{"formula": "CuO8W2Yb", "sg": "P2/c", "case": "T = 300 K", "xc": "DFT (r2SCAN)", "median mean free path of heat-carrying phonons [nm]": 5.8, "median group velocity v_g of the heat carriers [km s⁻¹]": 1.9, "median relaxation time of heat-carrying phonons [ps]": 3.2}
{"formula": "SiP2S6", "sg": "R3", "xc": "r2SCAN and r2SCAN+rVV10", "remark": "signs depend on the cell's orientation", "r22 [pm/V]": 1.60, "r33 [pm/V]": 1.34, "r41 [pm/V]": 0.34, "r51 [pm/V]": -0.09, "r13 [pm/V]": -0.04, "r11 [pm/V]": 0.02}
{"formula": "tetragonal palladium monoxide", "xc": "DFT (r2SCAN)", "stiffness coefficient c11 [GPa]": 250, "stiffness coefficient c12 [GPa]": 95.6, "stiffness coefficient c13 [GPa]": 162, "stiffness coefficient c33 [GPa]": 355, "stiffness coefficient c44 [GPa]": 24.6, "stiffness coefficient c66 [GPa]": 17.5}
{"formula": "In3Ni2Zr3", "sg": "P-62m", "xc": "DFT (r2SCAN)", "DOS(E_F) [per eV per atom]": 0.65}